DFT results

| formula | symmetry | system | method | remark | result |
|---|---|---|---|---|---|
| Sr2MnO4 | #139 | - | r2SCAN meta-GGA | - | ρ 5.47 g/cc; E_hull (compound itself excluded from the hull) -5 meV atom⁻¹; cohesive energy of the solid 5.37 eV per atom |
| ordered TiSe1.5S1.5 | #6 | - | r2SCAN+rVV10 | - | ρ 4.35 g/cc; E_hull (compound itself excluded from the hull) 51 meV atom⁻¹; cohesive energy of the solid 4.44 eV per atom |
| AuSbTe3 | #194 | - | r2SCAN+rVV10 | - | ρ 7.49 g/cc; E_hull (compound itself excluded from the hull) 227 meV atom⁻¹; cohesive energy of the solid 2.70 eV per atom; density of states at the Fermi level 0.67 per eV per atom |
| Ti2NiGe2 | #12 | - | r2SCAN meta-GGA | - | ρ 6.75 g/cc; E_hull (compound itself excluded from the hull) 84 meV atom⁻¹; cohesive energy of the solid 4.99 eV per atom; density of states at the Fermi level 0.58 per eV per atom |
| melt-quenched amorphous 33.1Al2O3-52.9SiO2-14La2O3 (mol%) | - | - | a learned potential | - | mass density 3.410 g/cc; atomic density (N) 72.873 atoms/nm³; ⟨CN_cation⟩ 4.697 |
| amorphous Hf70Al16Si8Ba6 oxide | - | - | r2SCAN+rVV10 | a learned potential made the glass | mass density 7.867 g/cc; tensile modulus 133.382 GPa; ⟨CN_cation⟩ 6.085; mean nearest-neighbour bond distance 2.112 Å; formation energy relative to the pure elements -3.581 eV per atom |
| YCu | #63 | - | r2SCAN meta-GGA | - | ρ 5.878 g/cc; mean nearest-neighbor separation 2.756 Å; a-axis length 3.746 Å; b-axis length 10.25 Å; cell parameter along the c axis 4.487 Å; average distance from the Cu site to its 9 nearest neighbors 2.893 Å |
| MgScGaS4 | #62 | no spin | r2SCAN meta-GGA | - | ρ 3.04 g/cc; cohesive energy of the solid 4.49 eV per atom |
| melt-quenched amorphous 34.2Ta2O5-45.6SiO2-20.1HfO2 (mol%) | - | - | r2SCAN+rVV10 | a learned potential made the glass | mass density 5.90 g/cc |
| NbRuSi | #189 | - | r2SCAN meta-GGA | - | ρ 8.361 g/cc; mean nearest-neighbor separation 2.524 Å; a-axis length 6.371 Å; cell parameter along the c axis 3.764 Å; average distance from the Nb site to its 11 nearest neighbors 2.823 Å |
| Cu2CoAl4 | #123 | - | r2SCAN meta-GGA | - | ρ 5.135 g/cc; mean nearest-neighbor separation 2.483 Å; a-axis length 4.064 Å; cell parameter along the c axis 5.757 Å; average distance from the Cu site to its 8 nearest neighbors 2.490 Å |
| AuI2 | #12 | - | r2SCAN+rVV10 | - | ρ 7.20 g/cc; E_hull (compound itself excluded from the hull) 24 meV atom⁻¹; cohesive energy of the solid 2.26 eV per atom; density of states at the Fermi level 0.58 per eV per atom |